Calculated properties

We ran DD-RSH-CAM with spin-orbit coupling on orthorhombic Ba5Bi2O2 (Ima2) and found that its calculated Eg^dir − Eg (DD-RSH-CAM) is 0.06 eV.
When orthorhombic YFe2SiC (Cmcm) is calculated with r2SCAN+rVV10, the largest atomic magnetic moment is 1.82 μB, the magnetic polarization J is 0.00 T, the Fermi-level spin polarization magnitude is 0.00 % and the magnetic energy difference ΔE = E_other − EFM (lowest-energy other order) is -112 meV per magnetic atom.
When tetragonal PrPdIn2 (I4mm) is calculated with DFT-r2SCAN, the real part of the dielectric constant at a wavelength of 633 nm is 1.3 and the imaginary relative permittivity (2nk) at 633 nm is 23.
When hexagonal Zr5Bi (P-62m) is calculated with DFT-r2SCAN, the real part of the dielectric constant at a wavelength of 633 nm is -2.2 and the imaginary relative permittivity (2nk) at 633 nm is 30.
When Sc8ZrN6 (R-3) is calculated with DFT-r2SCAN, the shear modulus is 78.0 GPa, the Young's modulus is 196 GPa, the Poisson's ratio (μ) is 0.26, the crystallographic density Dx is 4.16 g/cm3, the bulk modulus of elasticity is 132 GPa and the Ranganathan–Ostoja-Starzewski anisotropy index is 1.5.
When monoclinic Tl2CaF8 (C2/m) is calculated with DFT-r2SCAN, the volume is 15.5 A^3/atom.
When CdI2-type HfTe2 (-3.6% biaxial strain in the (0001) plane) is calculated with r2SCAN+D3(BJ), the cell parameter a is 3.822 Å, the unit cell dimension c is 6.879 Å, the crystallographic density Dx is 8.274 g/cm3, the ⟨dNN⟩ is 2.852 Å, the shortest center-to-vertex distance in the Hf coordination polyhedron is 2.852 Å and the longest Hf–neighbour distance in the first coordination sphere is 2.852 Å. When unstrained HfTe2 (octahedral coordination, P-3m1) is measured, a = 3.949, c = 6.651 Å.
We ran r2SCAN+rVV10 on monoclinic MgSnF4 (C2) and found that its shortest Mg–F distance is 1.93 Å and its shortest Sn–F distance is 2.09 Å.
When monoclinic Cs2RbTlBr6 (P2_1/c) is calculated with r2SCAN+rVV10, the energy above the hull (EAH) is 29 meV per atom, the crystal binding energy relative to isolated atoms is 2.84 eV atom⁻¹, the crystallographic density Dx is 4.33 g/cm3 and the ΔHf (incl. SOC) is -1.470 eV atom⁻¹.
When LiGaOS (Pmc21) is calculated with r2SCAN with spin–orbit coupling, the VB spin splitting is 0.00 meV and the conduction-band spin splitting is 0.00 meV.
We ran DFT-r2SCAN on MnFe2Ge3 (Cmmm) and found that its calculated VBM–CBM gap is 0.00 eV.
When the (111) surface of monoclinic K3Bi2 (C2/c) is calculated with r2SCAN+rVV10, the vacuum work function is 2.13 eV.